Simulation summary

According to MACE-MPA-0 (machine-learned potential), LuSc5Se4S4 (space group P-1) has a unit cell volume (Z = 1) of 305.4 Å³.

According to r2SCAN0, Tl4Ca3O9 (space group Cm) has a volume of the unit cell of 438.1 Å³, a number of atoms in the cell of 32 and a volume per atom of 13.69 Å³.

According to PET-MAD-S 1.6 (machine-learned potential), In6GaAsP2Sb4 (space group Cm) has a cell volume V of 844.5 Å³ and a number of formula units Z of 2.

At the PW91 level, AuCu3Sn4 (space group C2/m) shows a cell volume (Z = 2) of 326.6 Å³.

At the SevenNet-l3i5 (machine-learned potential) level, Y3VCo8 (space group R3m) shows a unit cell volume (hexagonal axes) of 520.5 Å³, a number of formula units Z of 3 and a volume per atom of 14.46 Å³.

At the PBE+D3(BJ) level, InGa3Se3S (space group P3m1) shows a cell volume V (8 atoms) of 199.9 Å³.

At the PBE level, RbMgAs (space group P4/nmm) shows a unit cell volume (6 atoms) of 177.1 Å³ and a volume per atom of 29.52 Å³.

At the SevenNet-l3i5 (machine-learned potential) level, AgCd (space group Pm-3m) shows a unit cell volume (2 atoms) of 39.18 Å³.

At the B3LYP level, magnesium silicide (Mg2Si) (space group Fm-3m) shows a unit cell volume of 257.6 Å³, a number of formula units Z of 4 and a volume per atom of 21.46 Å³.

According to r2SCAN+SOC, MoGaAs (space group P4/nmm) has a unit cell volume (Z = 2) of 94.45 Å³.

According to PET-OMat-S (machine-learned potential), Mo2IrCo (space group P3m1) has a unit-cell volume of 57.35 Å³ and a number of atoms in the cell of 4.

According to HSE06, GaSnNbO6 (space group Pna21) has a cell volume of 396.4 Å³ and a number of atoms in the cell of 36.

At the PBEsol level, Mg2CdZn3O6 (space group R3) shows a conventional cell volume (hexagonal axes, Z = 3) of 447.7 Å³.

At the PBE level, Sc2InN3 (space group I4/mmm) shows a volume of the conventional unit cell (12 atoms) of 144.9 Å³.

According to EAM (force field), L12 Ni3Co (space group Pm-3m) has a cell volume V (4 atoms) of 43.84 Å³.

At the PET-OMat-S (machine-learned potential) level, Nb5Se4 (space group I4/m) shows a unit cell volume (18 atoms) of 345.9 Å³.

According to PBE, BaNi2Si2 (space group Cmcm) has a unit cell volume of 399.2 Å³ and a number of formula units Z of 4.

According to PBEsol, Ta3Mo4 (space group I4/mmm) has a unit cell volume of 226.7 Å³, a number of atoms in the cell of 14 and a volume per atom of 16.19 Å³.

At the PBE level, silicon carbide (SiC) (space group Imm2) shows a unit cell volume (Z = 6) of 129.1 Å³.

At the SevenNet-l3i5 (machine-learned potential) level, CaPbMo2O8 (space group I-4) shows a unit cell volume (Z = 2) of 350.9 Å³ and a volume per atom of 14.62 Å³.

According to r²SCAN, TaNb2As (space group I-4) has a unit-cell volume (Z = 8) of 553.6 Å³ and a volume per atom of 17.30 Å³.

According to r²SCAN, CaZnSi (space group P6_3/mmc) has a volume of the unit cell (Z = 2) of 126.2 Å³.

At the SevenNet-0 (machine-learned potential) level, Fe7Co (space group R-3m) shows a unit cell volume (hexagonal axes, 24 atoms) of 275.4 Å³.

According to MACE-MPA-0 (machine-learned potential), Cr4GaAlC2 (space group P-6m2) has a unit-cell volume (8 atoms) of 89.07 Å³ and a volume per atom of 11.13 Å³.